Computed values

MgMn2N2 (space group C2/m); r²SCAN+rVV10; ρ: 5.20 g/cm³; E_compound − E_competing phases: -8 meV/atom; E_coh: 4.42 eV atom⁻¹; total density of states (TDOS) at E_F: 0.24 per eV per atom
Rb2CuCoCl6 (space group I4/mmm, tetragonal); r²SCAN+rVV10; ρ: 3.61 g/cm³; E_compound − E_competing phases: 12 meV/atom; E_coh: 3.38 eV atom⁻¹
Sr8YNi (space group P-3m1, trigonal); DFT (r2SCAN); ρ: 2.92 g/cm³
CsNpO4 (space group P4/nmm); DFT (r2SCAN); ρ: 6.72 g/cm³; E_coh: 5.21 eV atom⁻¹
YTeI (space group Pmmn); r²SCAN+D4; ρ: 4.90 g/cm³; E_compound − E_competing phases: 3 meV/atom
Zr2TcOs (space group Fm-3m, cubic); DFT (r2SCAN); ρ: 11.15 g/cm³; E_coh: 6.99 eV atom⁻¹; total density of states (TDOS) at E_F: 0.56 per eV per atom
BaCo2O4 (space group Ama2, orthorhombic); r²SCAN+U; ρ: 4.85 g/cm³
ScIr4Zn3 (space group Im-3m, cubic); DFT (r2SCAN); ρ: 14.77 g/cm³; E_coh: 5.04 eV atom⁻¹; total density of states (TDOS) at E_F: 0.37 per eV per atom